{"formula": "HfZnAl2", "sg": "P4/mmm", "xc": "r²SCAN+rVV10", "cell volume V (4 atoms) [Å³]": 64.88}
{"formula": "Sn2ZnSe3", "sg": "P-3m1", "xc": "PET-OMAD-S (machine-learned potential)", "volume of the conventional unit cell (6 atoms) [Å³]": 140.2}
{"formula": "YMo6S8", "sg": "R-3", "xc": "DFT-LDA", "volume of the conventional unit cell (hexagonal axes, Z = 3) [Å³]": 769.9, "volume per atom [Å³]": 17.11}
{"formula": "BeSnP2", "sg": "I-42d", "xc": "DFT (PBEsol)", "conventional cell volume (Z = 4) [Å³]": 312.5}
{"formula": "vacancy-ordered double perovskite Cs2SnCl6", "xc": "DFT (PBEsol)", "cell volume V [Å³]": 1101, "number of formula units Z": 4, "volume per atom [Å³]": 30.59}
{"formula": "Mg3ZnGa4", "sg": "Immm", "xc": "r2SCAN meta-GGA", "cell volume (16 atoms) [Å³]": 297.0}
{"formula": "HfTaCr", "sg": "Imma", "xc": "SevenNet-0 (machine-learned potential)", "volume of the unit cell [Å³]": 208.8, "number of formula units Z": 4}
{"formula": "In3Ga4AlAs8", "sg": "Pm", "xc": "r2SCAN meta-GGA", "unit cell volume [Å³]": 397.8, "number of atoms in the cell": 16}
{"formula": "ZrRuCu2", "sg": "P4/mmm", "xc": "r2SCAN meta-GGA", "volume of the unit cell [Å³]": 57.53, "number of atoms in the cell": 4}
{"formula": "MgZn3SeTe3", "sg": "P3m1", "xc": "PET-MAD-S 1.6 (machine-learned potential)", "unit-cell volume (8 atoms) [Å³]": 226.0}
{"formula": "Cu3AuSn2", "sg": "P-3m1", "xc": "PET-OMat-S (machine-learned potential)", "cell volume V [Å³]": 102.1, "number of atoms in the cell": 6, "volume per atom [Å³]": 17.02}
{"formula": "ZrTiSi", "sg": "I4/mmm", "xc": "r2SCAN meta-GGA", "cell volume [Å³]": 212.5, "number of atoms in the cell": 12}
{"formula": "CrGa2As2", "sg": "Ibam", "xc": "DFT (PBEsol)", "volume of the unit cell (Z = 4) [Å³]": 339.9}
{"formula": "SrRh6As4", "sg": "P-6m2", "xc": "r2SCAN meta-GGA", "volume of the unit cell [Å³]": 174.1, "number of formula units Z": 1, "volume per atom [Å³]": 15.83}
{"formula": "C16H4Cl4N4", "sg": "P-1", "xc": "rVV10", "conventional cell volume (Z = 1) [Å³]": 347.2}
{"formula": "WCu2Ni", "sg": "P4/mmm", "xc": "HSE06 hybrid DFT", "cell volume (Z = 1) [Å³]": 50.77, "volume per atom [Å³]": 12.69}